Computed values

crystal & space group & system & functional & charge-state +1 formation energy (EF at the VB maximum) [eV] & charge-state 0 formation energy (EF at the VB maximum) [eV] \\
\hline
monoclinic Cu2HgSnSeS3 & Cm & La-for-Hg substitution (La_Hg), in the growth that favours it most & r2SCAN with HSE06 band edges & 0.93 & 1.55 \\